{"compound": "CrVS3", "space_group": "P21/m", "system": "at 300 K", "method": "r²SCAN", "median free path (heat carriers) [nm]": 62, "median speed (heat carriers) [km/s]": 3.2, "median lifetime (heat carriers) [ps]": 18}
{"compound": "Ni4IrPd3", "space_group": "I4/mmm", "method": "r²SCAN", "nearest neighbours (Ni–Ir) [Å]": 2.57, "nearest neighbours (Ni–Pd) [Å]": 2.57}
{"compound": "KAuO2", "space_group": "Cmcm", "system": "(100) surface, 8.7 Å film", "method": "PBEsol", "surface energy [J/m2]": 0.20}
{"compound": "Sc₄Ir₂Si", "space_group": "R3̄m, rhombohedral", "method": "r²SCAN", "reflectance (450 nm) [%]": 39, "reflectance (550 nm) [%]": 47, "reflectance (633 nm) [%]": 46, "reflectance (650 nm) [%]": 48}
{"compound": "orthorhombic BeSiN₂", "system": "at 300 K", "method": "r²SCAN", "lattice thermal conductivity (a) [W/(m K)]": 150, "lattice thermal conductivity (b) [W/(m K)]": 140, "lattice thermal conductivity (c) [W/(m K)]": 150}
{"compound": "Heusler PrAu₂In", "method": "PBEsol", "net magnetic moment [μB/atom]": 0.54}
{"compound": "InGa₂AlSb₄", "space_group": "I4̄, tetragonal", "method": "PBEsol", "computed band gap [eV]": 0.25}
{"compound": "NH4V(HPO3)2", "space_group": "Cmc21", "method": "r²SCAN+U+rVV10 shifted to the HSE06 gap", "refractive index at long wavelengths": 1.66, "electronic permittivity": 2.76, "refractive index at 589 nm": 1.68, "birefringence at long wavelengths": 0.076, "birefringence at 589 nm": 0.085, "Abbe number": 43}
{"compound": "Ba₂MgZnGe₂", "space_group": "P4̄m2, tetragonal", "method": "SG4", "volume [Å³/atom]": 26.3}
{"compound": "Sc₃In₂Ga", "space_group": "P4/mmm, tetragonal", "method": "r²SCAN", "formation energy [eV/atom]": -0.58}
{"compound": "La₅O₂NS₄", "space_group": "C2/m, monoclinic", "method": "r²SCAN", "nearest neighbours (La–N) [Å]": 2.35, "nearest neighbours (La–O) [Å]": 2.37, "nearest neighbours (La–S) [Å]": 2.82}
{"compound": "rock-salt SnP", "space_group": "Fm-3m", "method": "Ziman's formula (on r²SCAN's electron-phonon coupling, with PBEsol's spin-orbit correction)", "rise of the phonon-limited resistivity with temperature at 300 K in r2SCAN, with any correction for spin-orbit coupling [% per K]": 0.373}
{"compound": "Ag₂Cr₂PS₆", "space_group": "C2/m, monoclinic", "method": "r²SCAN", "electrons per atom (filled shells, Ag 4d)": 9.8, "band centre from the valence band top (filled shells, Ag 4d) [eV]": -4.18, "electrons per atom (filled shells, Cr 3d)": 4.8, "band centre from the valence band top (filled shells, Cr 3d) [eV]": -2.72, "electrons per atom (filled shells, P 3p)": 2.7, "electrons per atom (filled shells, S 3p)": 4.6}
{"compound": "ScB2 on Ge(111)", "method": "r²SCAN", "interface energy [J/m²]": 1.50}
{"compound": "Ba₂Zn₃Sn", "space_group": "Fmmm, orthorhombic", "method": "r²SCAN", "states at Fermi level with spin-orbit coupling [per eV per atom]": 0.44}
{"compound": "Ag9BS6", "space_group": "P1", "system": "holes", "method": "HSE06 + SOC", "Seebeck coefficient at 600 K (doping 1e+18 per cm³) [μV/K]": 713, "Seebeck coefficient at 600 K (doping 1e+19 per cm³) [μV/K]": 515, "Seebeck coefficient at 600 K (doping 1e+20 per cm³) [μV/K]": 320, "Seebeck coefficient at 600 K (doping 1e+21 per cm³) [μV/K]": 144}